Computed values

Calculations on monoclinic Re$_2$PCl$_{13}$ (P2$_1$/m) with r²SCAN+rVV10 shifted to the HSE06 gap yield a zero-frequency electronic refractive index of 2.01, an ion-clamped dielectric constant of 4.05, a refractive index n (λ = 589 nm) of 2.11, a long-wavelength Δn of 0.189, a Δn at 589 nm of 0.267 and an Abbe value of 11.
Calculations on Pb substituting for Tl in Tl2TcF6 (P-3m1) (1 in 6) with DFT (r2SCAN) (remark: doubtful: the average over energy may be far from the value at the Fermi level itself, and can even change the other way) yield an electronic DOS in a window of about ±0.4 eV centered on the Fermi energy of 0.921 states/eV per atom.
With r²SCAN+rVV10, we obtain for Cr2IrSe5 (C2/m) a net spin moment of 0.7 Bohr magnetons per atom.
Calculations on electrons in monoclinic Bi$_2$Ge$_2$O$_7$ (C2/m) with HSE06 + spin-orbit coupling yield a S at carrier concentration 1e+18 cm⁻³ and T = 300 K of -423 uV/K, a S at carrier concentration 1e+19 cm⁻³ and T = 300 K of -231 uV/K and a S at carrier concentration 1e+20 cm⁻³ and T = 300 K of -79 uV/K.